Simulation summary

As4HgSn2Zn [I-4] | PET-OMAD-S (machine-learned potential) | volume of the conventional unit cell (16 atoms) 424.3 Å³
Al5Fe4Ni [P4/mmm] | MACE-MPA-0 (machine-learned potential) | cell volume V 117.2 Å³ | number of atoms in the cell 10
In2Mg3S6 [C2] | r²SCAN | unit cell volume 443.7 Å³ | number of formula units Z 2
Mg5In4Al [P4/mmm] | GGA-PBEsol | unit cell volume (10 atoms) 217.7 Å³
Ba4BiITe2 [I4/mmm] | GGA-PBEsol | cell volume V 689.2 Å³ | number of atoms in the cell 16 | volume per atom 43.07 Å³
Rb2Er2ZrS6 [C2/m] | r2SCAN+rVV10 | unit-cell volume 604.8 Å³ | number of formula units Z 2
C3Hf4In2 [P-3m1] | r2SCAN+rVV10 | volume of the unit cell (9 atoms) 144.0 Å³
CSbY3 [Cmmm] | r²SCAN | volume of the conventional unit cell 473.4 Å³ | number of formula units Z 4 | volume per atom 23.67 Å³
Co3GeIrSi3 [R3] | GGA-PBEsol | cell volume (hexagonal axes, Z = 3) 278.5 Å³
InIrO4 [P21/c] | HISS | unit-cell volume 136.9 Å³ | number of atoms in the cell 12
O2Sc6SiSn [Fm-3m] | WC | unit cell volume 657.1 Å³ | number of formula units Z 4 | volume per atom 16.43 Å³
CdHgTe2 [Cm] | r²SCAN | volume of the conventional unit cell 283.0 Å³ | number of formula units Z 2
AlLaN3Sc [P3m1] | PET-MAD-S 1.6 (machine-learned potential) | unit cell volume 74.05 Å³ | number of formula units Z 1
Ga4PtRu2 [Amm2] | r²SCAN | volume of the unit cell (Z = 4) 393.1 Å³
O2Te [Fdd2] | GGA-PBEsol | unit cell volume (24 atoms) 369.6 Å³ | volume per atom 15.40 Å³
Ca5In2Sb6 [Pbam] | r2SCAN+rVV10 | unit cell volume (26 atoms) 785.2 Å³
C2NbTa [P-6m2] | PET-OMAD-S (machine-learned potential) | unit cell volume 43.66 Å³ | number of formula units Z 1 | volume per atom 10.92 Å³
Co4Ni8Pt [C2/m] | EAM (force field) | volume of the unit cell 289.5 Å³ | number of formula units Z 2
NbSiW [P-62m] | GGA-PBEsol | cell volume 136.6 Å³ | number of atoms in the cell 9
Mo3Sn2V3 [R32] | GGA-PBEsol | volume of the unit cell (hexagonal axes, Z = 3) 369.5 Å³
AlAs2Ga2Sb [Cm] | GGA-PBE | conventional cell volume (Z = 2) 309.0 Å³
Pd2Si2Zr [I4/mmm] | GGA-PBEsol | unit cell volume 155.6 Å³ | number of formula units Z 2
CaCrO4 [Imma] | r²SCAN | unit-cell volume 334.6 Å³ | number of atoms in the cell 24 | volume per atom 13.94 Å³
NS3Sn [R-3] | rev-vdW-DF2 (remark: doubtful: it relaxed to a cell whose proportions differ from the given one's by over 8%) | volume of the conventional unit cell (hexagonal axes) 599.6 Å³ | number of atoms in the cell 30